Computed values

| Formula | Space group | System | measured | Functional | Result |
|---|---|---|---|---|---|
| ScMg2Zr2 | I4/mmm | - | - | isotropic Eliashberg theory in PBEsol | superconducting temperature by isotropic Eliashberg theory 0.9 K |
| tetragonal ScGaAl₂N₄ | P4mm | +1% strain applied along the [001] axis | - | DFT (PBEsol) | volume 9.4 Å³ per atom |
| wurtzite AlN | P63mc | +2.4% uniaxial strain along [0001] | unstrained AlN (wurtzite, P63mc): band gap 6.2 eV (298 K) | GW (G0W0@PBE) | calculated band gap 5.63 eV |
| K7Te8 | P2/m | - | - | DFT (r2SCAN) | formation energy -0.89 eV per atom |
| UV2O8 | C2/m | - | - | r2SCAN+rVV10 | lowest optical vibration 26 cm⁻¹; highest vibration at Γ, with the longitudinal shift 1042 cm⁻¹ |
| orthorhombic NaPd₃H₂ | Cmmm | - | - | r2SCAN+rVV10 | density 8.48 g/cm³; cohesive energy 3.38 eV/atom; states at Fermi level 0.24 per eV per atom |
| zinc-blende CdS | F-43m | - | CdS (P63mc): electron mass 0.2 m_e (at Γ) | DFT (r2SCAN) | electron effective mass 0.15 electron masses |
| zinc-blende AlAs | F-43m | - | smallest direct gap 3.0 eV (300 K) | HSE03 | calculated smallest direct gap 2.659 eV |